Simulation summary

Crystal, Symmetry, Case, Theory, Result
neptunium disilicide, "C2/c, #15", "(010) plane strained biaxially by +3%, remaining dimensions unchanged", PET-OMat-S (machine-learned potential), E_strain 22.77 meV/atom; average in-plane stress (tensile positive) 6.071 GPa
ZnO, P63mc, "+1% biaxial strain in the (11-20) plane, other dimensions held", PET-MAD-S 1.6 (machine-learned potential), E_strain 2.330 meV/atom; average in-plane stress (tensile positive) 3.126 GPa
BaB2GeO6, R-3, -0.75% uniaxial strain along [0001], DFT-PBEsol, "E_strain 0.160 meV/atom; uniaxial stress (+ tensile, − compressive) -0.583 GPa"
ZnIn2SnO6, R3, -1.2% uniaxial strain along [0001], DFT-PBEsol, "E_strain 0.859 meV/atom; uniaxial stress (+ tensile, − compressive) -1.891 GPa"
Si2GeSn, Pmm2, +1.5% biaxial strain in the (001) plane, DFT-r2SCAN, E_strain 4.248 meV/atom; average in-plane stress (tensile positive) 1.903 GPa
Ba3SrNb2O9, "P-3m1, #164", -3% equibiaxial strain in (10-10), SevenNet-0 (machine-learned potential), E_strain 13.88 meV/atom; average in-plane stress (tensile positive) -4.584 GPa
2H-carborundum, "P63mc, #186", uniaxial strain ε = -4.5% along [0001], Vashishta (force field), "E_strain 17.50 meV/atom; uniaxial stress (+ tensile, − compressive) -10.64 GPa"
Al3P2As, "Imm2, #44", -0.8% equibiaxial strain in (001), DFT (LDA), E_strain 1.094 meV/atom; average in-plane stress (tensile positive) -1.008 GPa
NpAsS, P4/nmm, "+1.5% biaxial strain in the (001) plane, other dimensions held", PET-OMat-S (machine-learned potential), E_strain 6.535 meV/atom; average in-plane stress (tensile positive) 3.305 GPa
Al2BAs3, Imm2, -0.5% biaxial strain in the (100) plane, DFT-r2SCAN, E_strain 0.671 meV/atom; average in-plane stress (tensile positive) -1.108 GPa
InAlP2, "I-42d, #122", +1.5% equibiaxial strain in (001), MS-PBEl, E_strain 3.420 meV/atom; average in-plane stress (tensile positive) 1.585 GPa
triclinic bismuth orthoniobate, -, "(010) plane strained biaxially by +1%, remaining dimensions unchanged", DFT-PBEsol, E_strain 1.659 meV/atom; average in-plane stress (tensile positive) 2.168 GPa
2H-copper(I) aluminate, "P63/mmc, #194", strained +4.5% in shear between [1-100] and [0001], DFT-r2SCAN, E_strain 2.588 meV/atom; shearing stress (τ) 1.845 GPa
moganite (silicon dioxide), -, "(010) plane strained biaxially by +1.5%, remaining dimensions unchanged", SCAN+rVV10, E_strain 1.137 meV/atom; average in-plane stress (tensile positive) 1.391 GPa